Simulation summary

Ge3Si2C in P3m1, +1% biaxial strain in the (10-10) plane, other dimensions held; GGA-PBEsol; average DOS within approximately ±0.2 eV of the Fermi level 0.094 states/eV per atom; strain energy 2.568 meV per atom; average in-plane stress (tensile positive) 2.227 GPa
BeSeO3·H2O in #19; r²SCAN; max. EO coefficient rij 0.38 pm/V; maximum electro-optic figure of merit n³r 1.76 pm/V; max. EO figure of merit n³r/εr (εr parallel to the field) 0.29 pm/V
C4H8N2O in P21/c; r2SCAN+rVV10; elastic stiffness C44 19.1 GPa; elastic stiffness C55 4.4 GPa; elastic stiffness C66 7.3 GPa; elastic stiffness C15 1.6 GPa; elastic stiffness C25 -5.4 GPa; elastic stiffness C35 -2.8 GPa
α-Cu2P2O7 in C2/c; r²SCAN; mean Bader basin volume V_Bader of Cu 10.2 Å³; mean Bader basin volume V_Bader of P 2.8 Å³; mean Bader basin volume V_Bader of O 13.9 Å³
pyrite-type MgSe2; r²SCAN; 1D u_rms(Mg) at 0 K 0.060 angstrom; 1D u_rms(Se) at 0 K 0.043 angstrom
intermetallic Ti3Pd5 in #72, neutral interstitial C (C_i), 32-atom supercell, Pd-rich conditions; GGA-PBEsol (remark: doubtful: it relaxed to a cell whose proportions differ from the given one's by over 8%); E_form 0.16 eV
Ba3Rh2Zn4 in C2/m; r²SCAN; real part of the dielectric function at 633 nm -3.4; Im(ε) at 633 nm 16
ordered Ga0.25Al0.75Sb in #215, substitutional Mg on the Al site (Mg_Al), growth conditions most conducive to defect formation; r2SCAN+rVV10 with HSE06 band edges; defect formation enthalpy with the Fermi energy at midgap 0.44 eV